Simulation summary

Within r²SCAN, hexagonal Zr4GaSnC2 in P-6m2, hexagonal (remark: metallic, and in good metals electrons carry most of the heat) is found to have an electronic thermal conductivity κ_e at 300 K estimated using the Wiedemann-Franz law of 34 W/(m·K), a bulk modulus divided by modulus of rigidity of 1.46, a longitudinal elastic wave velocity (v_l) of 6.21 km/s, a shear-wave speed c_s of 3.72 km/s, a Debye velocity of 4.11 km/s, a T_D of 471 K and a minimal lattice thermal conductivity (k_min) of 1.1 W/(m·K).

Within r²SCAN, orthorhombic La2AuSi in Amm2, orthorhombic (remark: metallic, and in good metals electrons carry most of the heat) is found to have an electronic thermal conductivity κ_e at 300 K estimated using the Wiedemann-Franz law of 6.2 W/(m·K), a bulk modulus divided by modulus of rigidity of 2.33, a longitudinal elastic wave velocity (v_l) of 3.64 km/s, a shear-wave speed c_s of 1.90 km/s, a Debye velocity of 2.13 km/s, a T_D of 210 K and a minimal lattice thermal conductivity (k_min) of 0.46 W/(m·K).

rhombohedral Pt2Te3 in R-3m, rhombohedral (300 K) was studied in r²SCAN+rVV10 (remark: metallic, and in good metals electrons carry most of the heat; the lattice part leaves out scattering by electrons, so may be too high), where its κ_e at 300 K (Wiedemann–Franz, r2SCAN) equals 27 W/(m·K), its phonon thermal conductivity equals 10 W/(m·K), its isotope-pure lattice thermal conductivity (LTC) equals 10 W/(m·K), its lattice thermal conductivity of a polycrystal with 100 nm grains equals 6.5 W/(m·K), its lattice thermal diffusivity equals 6.1 mm²/s, its constant-volume heat capacity equals 1.67 MJ/(m³ K) and its mode-heat-capacity-weighted average anharmonic linewidth as a percentage of frequency equals 0.46.

hexagonal SrAu5 in P6/mmm, hexagonal was studied in r²SCAN (remark: metallic, and in good metals electrons carry most of the heat), where its electronic thermal conductivity κ_e at 300 K estimated using the Wiedemann-Franz law equals 47 W/(m·K), its bulk modulus divided by modulus of rigidity equals 4.04, its longitudinal elastic wave velocity (v_l) equals 3.14 km/s, its shear-wave speed c_s equals 1.36 km/s, its Debye velocity equals 1.53 km/s, its T_D equals 165 K and its minimal lattice thermal conductivity (k_min) equals 0.42 W/(m·K).

Within r²SCAN, orthorhombic NbRh2 in Cmmm, orthorhombic (remark: metallic, and in good metals electrons carry most of the heat) is found to have an electronic thermal conductivity κ_e at 300 K estimated using the Wiedemann-Franz law of 34 W/(m·K), a bulk modulus divided by modulus of rigidity of 2.39, a longitudinal elastic wave velocity (v_l) of 6.00 km/s, a shear-wave speed c_s of 3.11 km/s, a Debye velocity of 3.48 km/s, a T_D of 421 K and a minimal lattice thermal conductivity (k_min) of 1.1 W/(m·K).

tetragonal Zr2AuAl2 in P4/mbm, tetragonal was studied in r²SCAN (remark: metallic, and in good metals electrons carry most of the heat), where its electronic thermal conductivity κ_e at 300 K estimated using the Wiedemann-Franz law equals 13 W/(m·K), its bulk modulus divided by modulus of rigidity equals 1.49, its longitudinal elastic wave velocity (v_l) equals 5.60 km/s, its shear-wave speed c_s equals 3.34 km/s, its Debye velocity equals 3.70 km/s, its T_D equals 414 K and its minimal lattice thermal conductivity (k_min) equals 0.97 W/(m·K).

Within r²SCAN, LaMgNi2As2 in P-3m1 (remark: metallic, and in good metals electrons carry most of the heat) is found to have an electronic thermal conductivity κ_e at 300 K estimated using the Wiedemann-Franz law of 16 W/(m·K), a bulk modulus divided by modulus of rigidity of 2.02, a longitudinal elastic wave velocity (v_l) of 5.12 km/s, a shear-wave speed c_s of 2.80 km/s, a Debye velocity of 3.12 km/s, a T_D of 359 K and a minimal lattice thermal conductivity (k_min) of 0.89 W/(m·K).

Within r²SCAN, orthorhombic Sc4SeS3 in Cmmm, orthorhombic (remark: metallic, and in good metals electrons carry most of the heat) is found to have an electronic thermal conductivity κ_e at 300 K estimated using the Wiedemann-Franz law of 17 W/(m·K), a bulk modulus divided by modulus of rigidity of 1.82, a longitudinal elastic wave velocity (v_l) of 6.58 km/s, a shear-wave speed c_s of 3.70 km/s, a Debye velocity of 4.12 km/s, a T_D of 465 K and a minimal lattice thermal conductivity (k_min) of 1.1 W/(m·K).

Within r²SCAN, monoclinic YNi3ZnAl in P2/m, monoclinic (remark: metallic, and in good metals electrons carry most of the heat) is found to have an electronic thermal conductivity κ_e at 300 K estimated using the Wiedemann-Franz law of 53 W/(m·K), a bulk modulus divided by modulus of rigidity of 2.07, a longitudinal elastic wave velocity (v_l) of 5.69 km/s, a shear-wave speed c_s of 3.09 km/s, a Debye velocity of 3.44 km/s, a T_D of 420 K and a minimal lattice thermal conductivity (k_min) of 1.1 W/(m·K).

DyAuAl in Pnma was studied in r²SCAN (remark: metallic, and in good metals electrons carry most of the heat), where its electronic thermal conductivity κ_e at 300 K estimated using the Wiedemann-Franz law equals 17 W/(m·K), its bulk modulus divided by modulus of rigidity equals 2.08, its longitudinal elastic wave velocity (v_l) equals 4.05 km/s, its shear-wave speed c_s equals 2.19 km/s, its Debye velocity equals 2.44 km/s, its T_D equals 266 K and its minimal lattice thermal conductivity (k_min) equals 0.62 W/(m·K).

hexagonal TaAu5 in P-62m, hexagonal was studied in r²SCAN (remark: metallic, and in good metals electrons carry most of the heat), where its electronic thermal conductivity κ_e at 300 K estimated using the Wiedemann-Franz law equals 46 W/(m·K), its bulk modulus divided by modulus of rigidity equals 3.80, its longitudinal elastic wave velocity (v_l) equals 3.62 km/s, its shear-wave speed c_s equals 1.60 km/s, its Debye velocity equals 1.80 km/s, its T_D equals 207 K and its minimal lattice thermal conductivity (k_min) equals 0.57 W/(m·K).

hexagonal YZrNi4Ga2 in P-6m2, hexagonal was studied in r²SCAN (remark: metallic, and in good metals electrons carry most of the heat), where its electronic thermal conductivity κ_e at 300 K estimated using the Wiedemann-Franz law equals 28 W/(m·K), its bulk modulus divided by modulus of rigidity equals 2.47, its longitudinal elastic wave velocity (v_l) equals 5.16 km/s, its shear-wave speed c_s equals 2.65 km/s, its Debye velocity equals 2.97 km/s, its T_D equals 356 K and its minimal lattice thermal conductivity (k_min) equals 0.95 W/(m·K).

Within r²SCAN, monoclinic Pd8Pt2Ga in C2/m, monoclinic (remark: metallic, and in good metals electrons carry most of the heat) is found to have an electronic thermal conductivity κ_e at 300 K estimated using the Wiedemann-Franz law of 31 W/(m·K), a bulk modulus divided by modulus of rigidity of 3.92, a longitudinal elastic wave velocity (v_l) of 4.47 km/s, a shear-wave speed c_s of 1.95 km/s, a Debye velocity of 2.20 km/s, a T_D of 267 K and a minimal lattice thermal conductivity (k_min) of 0.77 W/(m·K).